DFT results

Formula & Symmetry & Method & Result \\
\hline
tetragonal PrB₂C₂ & I4/mcm & PBEsol, quasi-harmonic to first order & mean linear thermal expansivity at 300 K calculated with the PBEsol functional 5.6 ×10⁻⁶ K⁻¹; linear thermal expansivity α averaged from 300 K to 1000 K using the PBEsol functional 7.0 ×10⁻⁶ K⁻¹; average Grüneisen parameter at 300 K (PBEsol) 1.20 \\
monoclinic OsPdP₆ & C2/m & PBEsol, quasi-harmonic to first order & mean linear thermal expansivity at 300 K calculated with the PBEsol functional 5.1 ×10⁻⁶ K⁻¹; linear thermal expansivity α averaged from 300 K to 1000 K using the PBEsol functional 6.0 ×10⁻⁶ K⁻¹; average Grüneisen parameter at 300 K (PBEsol) 1.16; thermal pressure coefficient αK_T at 300 K (PBEsol) 2.45 MPa/K \\
LiSmHoAl & F-43m & PBEsol, quasi-harmonic to first order & mean linear thermal expansivity at 300 K calculated with the PBEsol functional 11.3 ×10⁻⁶ K⁻¹; linear thermal expansivity α averaged from 300 K to 1000 K using the PBEsol functional 11.9 ×10⁻⁶ K⁻¹; average Grüneisen parameter at 300 K (PBEsol) 1.00 \\
cubic SmTm & Fd-3m & PBEsol, quasi-harmonic to first order & mean linear thermal expansivity at 300 K calculated with the PBEsol functional 10.7 ×10⁻⁶ K⁻¹; linear thermal expansivity α averaged from 300 K to 1000 K using the PBEsol functional 11.3 ×10⁻⁶ K⁻¹; average Grüneisen parameter at 300 K (PBEsol) 0.96 \\
NaBa2IO6 & Fm-3m & PBEsol, quasi-harmonic to first order & mean linear thermal expansivity at 300 K calculated with the PBEsol functional 21.2 ×10⁻⁶ K⁻¹; average Grüneisen parameter at 300 K (PBEsol) 2.26; thermal pressure coefficient αK_T at 300 K (PBEsol) 5.24 MPa/K \\
hexagonal LaC₈ & P6/mmm & PBEsol, quasi-harmonic to first order & mean linear thermal expansivity at 300 K calculated with the PBEsol functional 2.2 ×10⁻⁶ K⁻¹; linear thermal expansivity α averaged from 300 K to 1000 K using the PBEsol functional 3.5 ×10⁻⁶ K⁻¹; average Grüneisen parameter at 300 K (PBEsol) 0.55 \\
monoclinic Zr₂RuSi₂ & C2/m & PBEsol, quasi-harmonic to first order & mean linear thermal expansivity at 300 K calculated with the PBEsol functional 6.8 ×10⁻⁶ K⁻¹; linear thermal expansivity α averaged from 300 K to 1000 K using the PBEsol functional 7.4 ×10⁻⁶ K⁻¹; average Grüneisen parameter at 300 K (PBEsol) 1.53; thermal pressure coefficient αK_T at 300 K (PBEsol) 3.43 MPa/K \\
Ti2MoSn & Cmcm & PBEsol, quasi-harmonic to first order & mean linear thermal expansivity at 300 K calculated with the PBEsol functional 8.2 ×10⁻⁶ K⁻¹; linear thermal expansivity α averaged from 300 K to 1000 K using the PBEsol functional 8.7 ×10⁻⁶ K⁻¹; average Grüneisen parameter at 300 K (PBEsol) 1.59 \\
Y2ZrO5 & P21/m & PBEsol, quasi-harmonic to first order & mean linear thermal expansivity at 300 K calculated with the PBEsol functional 8.8 ×10⁻⁶ K⁻¹; linear thermal expansivity α averaged from 300 K to 1000 K using the PBEsol functional 10.0 ×10⁻⁶ K⁻¹; average Grüneisen parameter at 300 K (PBEsol) 1.61 \\
hexagonal Hf₃Mo₂Ga₃H & P6₃/mcm & PBEsol, quasi-harmonic to first order & mean linear thermal expansivity at 300 K calculated with the PBEsol functional 9.8 ×10⁻⁶ K⁻¹; linear thermal expansivity α averaged from 300 K to 1000 K using the PBEsol functional 10.7 ×10⁻⁶ K⁻¹; average Grüneisen parameter at 300 K (PBEsol) 1.96; thermal pressure coefficient αK_T at 300 K (PBEsol) 4.88 MPa/K \\
cubic LaTh₃ & Pm-3m & PBEsol, quasi-harmonic to first order & mean linear thermal expansivity at 300 K calculated with the PBEsol functional 13.5 ×10⁻⁶ K⁻¹; linear thermal expansivity α averaged from 300 K to 1000 K using the PBEsol functional 14.6 ×10⁻⁶ K⁻¹; average Grüneisen parameter at 300 K (PBEsol) 1.44; thermal pressure coefficient αK_T at 300 K (PBEsol) 2.00 MPa/K \\
hexagonal MoNiP₂ & P6₃/mmc & PBEsol, quasi-harmonic to first order & mean linear thermal expansivity at 300 K calculated with the PBEsol functional 7.3 ×10⁻⁶ K⁻¹; linear thermal expansivity α averaged from 300 K to 1000 K using the PBEsol functional 8.2 ×10⁻⁶ K⁻¹; average Grüneisen parameter at 300 K (PBEsol) 1.64; thermal pressure coefficient αK_T at 300 K (PBEsol) 4.48 MPa/K \\